DFT results

Calculations on HfNb4Se7Te3 in P3m1 with HSE06 hybrid DFT (remark: doubtful: it includes the strain energy of another functional's geometry) yield an E_f of -0.91 eV atom⁻¹.

With r2SCAN meta-GGA, we obtain for UFeSi in Pnma (remark: the magnetic order is undecided) a net magnetization of 0.18 μ_B/atom.

With r²SCAN + SOC, we obtain for Fe2WSi in P4/mmm a magnetic anisotropy energy density of 7.36 MJ/m³ and a magnetic anisotropy ΔE of 1.1 meV per magnetic atom.

With r2SCAN meta-GGA, we obtain for Pd6BiSe in R-3m an elastic shear modulus of 17.7 GPa, an E of 50.9 GPa, a ν of 0.44, a crystallographic density Dx of 11.6 g cm⁻³, a bulk modulus of 139 GPa and an elastic anisotropy (universal index) of 9.1.